Task: estimate the r²SCAN result for Ir5In2B4 (Cm, no. 8).
Answer: hull distance 70 meV per atom, atomization energy per atom 6.13 eV per atom, density of states at the Fermi energy 0.27 per eV per atom, bare electronic specific heat coefficient γ 6.9 mJ/(mol K²), density ρ 13.92 g/cm³ and formation energy with SOC -0.181 eV per atom

Q: What does r²SCAN give for HfNb2N (P4/nmm, no. 129)?
A: The hull distance is 62 meV per atom, the atomization energy per atom is 6.90 eV per atom, the density of states at the Fermi energy is 0.56 per eV per atom, the bare electronic specific heat coefficient γ is 5.24 mJ/(mol K²), the density ρ is 10.41 g/cm³ and the formation energy with SOC is -0.895 eV per atom.

Q: What does r²SCAN give for TaCo4Au (F-43m, no. 216)?
A: The hull distance is 25 meV per atom, the atomization energy per atom is 5.09 eV per atom, the density of states at the Fermi energy is 0.97 per eV per atom, the bare electronic specific heat coefficient γ is 13.68 mJ/(mol K²), the density ρ is 13.3 g/cm³ and the formation energy with SOC is -0.056 eV per atom.

Q: What does r²SCAN give for LiPd6Be5 (Immm, no. 71)?
A: The hull distance is 0.0 meV per atom, the atomization energy per atom is 4.35 eV per atom, the density of states at the Fermi energy is 0.23 per eV per atom, the bare electronic specific heat coefficient γ is 6.6 mJ/(mol K²) and the density ρ is 8.49 g/cm³.

Q: What does r²SCAN give for Ba4Ru3O10 (I4/mmm, no. 139)?
A: The hull distance is 22 meV per atom, the atomization energy per atom is 5.40 eV per atom, the density of states at the Fermi energy is 0.19 per eV per atom, the bare electronic specific heat coefficient γ is 7.8 mJ/(mol K²) and the density ρ is 7.09 g/cm³.

Q: What does r²SCAN give for La4Pd5Cu2 (P2/m, no. 10)?
A: The hull distance is 20 meV per atom, the atomization energy per atom is 4.70 eV per atom, the density of states at the Fermi energy is 0.50 per eV per atom, the bare electronic specific heat coefficient γ is 13.0 mJ/(mol K²) and the density ρ is 8.27 g/cm³.

Q: What does r²SCAN give for EuNiN (P42/mmc, no. 131)?
A: The hull distance is 0.0 meV per atom, the atomization energy per atom is 4.70 eV per atom, the density of states at the Fermi energy is 0.89 per eV per atom, the bare electronic specific heat coefficient γ is 6.30 mJ/(mol K²) and the density ρ is 8.00 g/cm³.

Task: estimate the r²SCAN result for Ca2Pt2Zn (Immm, no. 71).
Answer: hull distance 0.0 meV per atom, atomization energy per atom 4.35 eV per atom, density of states at the Fermi energy 0.40 per eV per atom, bare electronic specific heat coefficient γ 4.70 mJ/(mol K²), density ρ 8.53 g/cm³ and formation energy with SOC -0.924 eV per atom

Task: estimate the r²SCAN result for MgAu5Sb (P4/mmm).
Answer: hull distance 69 meV per atom, atomization energy per atom 3.24 eV per atom, density of states at the Fermi energy 0.38 per eV per atom, bare electronic specific heat coefficient γ 6.23 mJ/(mol K²), density ρ 13.66 g/cm³ and formation energy with SOC -0.184 eV per atom

Task: estimate the r²SCAN result for Ni3AsP (P21/c, no. 14).
Answer: hull distance 75 meV per atom, atomization energy per atom 4.40 eV per atom, density of states at the Fermi energy 0.38 per eV per atom, bare electronic specific heat coefficient γ 4.45 mJ/(mol K²) and density ρ 7.41 g/cm³

Q: What does r²SCAN give for Y2Rh3PdGe4 (P-4m2, no. 115)?
A: The hull distance is 52 meV per atom, the atomization energy per atom is 5.29 eV per atom, the density of states at the Fermi energy is 0.47 per eV per atom, the bare electronic specific heat coefficient γ is 11.2 mJ/(mol K²) and the density ρ is 8.30 g/cm³.

Q: What does r²SCAN give for Sr6RhCu (P-31c, no. 163)?
A: The hull distance is 46 meV per atom, the atomization energy per atom is 2.61 eV per atom, the density of states at the Fermi energy is 0.70 per eV per atom, the bare electronic specific heat coefficient γ is 13.28 mJ/(mol K²) and the density ρ is 3.36 g/cm³.

Q: What does r2SCAN+rVV10 give for La5Si2P2 (Cmce)?
A: The hull distance is 14 meV per atom, the atomization energy per atom is 5.40 eV per atom, the density of states at the Fermi energy is 0.84 per eV per atom, the bare electronic specific heat coefficient γ is 17.82 mJ/(mol K²) and the density ρ is 5.61 g/cm³.

Task: estimate the r²SCAN result for NiPd5Pt6 (Immm).
Answer: hull distance 17 meV per atom, atomization energy per atom 4.99 eV per atom, density of states at the Fermi energy 1.27 per eV per atom, bare electronic specific heat coefficient γ 35.9 mJ/(mol K²), density ρ 16.45 g/cm³ and formation energy with SOC -0.050 eV per atom

Task: estimate the r²SCAN result for CePdGa6 (P4/mmm, no. 123).
Answer: hull distance 0.0 meV per atom, atomization energy per atom 3.69 eV per atom, density of states at the Fermi energy 0.33 per eV per atom, bare electronic specific heat coefficient γ 6.24 mJ/(mol K²) and density ρ 7.37 g/cm³

Q: What does r2SCAN+U give for CuMnPtO6 (C2/c)?
A: The hull distance is 126 meV per atom, the density of states at the Fermi energy is 0.25 per eV per atom, the bare electronic specific heat coefficient γ is 5.40 mJ/(mol K²), the density ρ is 7.40 g/cm³ and the formation energy with SOC is -0.922 eV per atom.